IrPtAl2 [No. 123] by optPBE-vdW → cell volume V (4 atoms) 57.41 Å³, volume per atom 14.35 Å³
SnZnS2 [No. 187] by rev-vdW-DF2 → cell volume V (Z = 2) 218.7 Å³, volume per atom 27.34 Å³
Ba2PI [No. 160] by DFT (r2SCAN) → cell volume V (hexagonal axes) 488.8 Å³, number of atoms in the cell 12
Rb2MgGeTe4 [I-42m] by TM → cell volume V 543.0 Å³, number of formula units Z 2
GaAlV2O8 [No. 8] by DFT (r2SCAN) → cell volume V (24 atoms) 263.3 Å³
Be7O6S [No. 146] by r²SCAN+rVV10 → cell volume V (hexagonal axes, Z = 3) 326.3 Å³, volume per atom 7.770 Å³
Sc3AlN4 [No. 65] by DFT (PBEsol) → cell volume V 168.5 Å³, number of formula units Z 2, volume per atom 10.53 Å³
Y2PtAg [No. 225] by DFT (r2SCAN) → cell volume V (16 atoms) 355.4 Å³, volume per atom 22.21 Å³
Cd5BeS3Se3 [No. 156] by DFT (PBEsol) → cell volume V (12 atoms) 296.2 Å³
Ba2PtIrN2 [No. 131] by DFT (r2SCAN) → cell volume V (24 atoms) 501.8 Å³
Bi2InS4Cl [No. 12] by vdW-DF-cx → cell volume V 372.4 Å³, number of atoms in the cell 16
wurtzite indium(III) antimonide by DFT (r2SCAN) → cell volume V (Z = 2) 140.9 Å³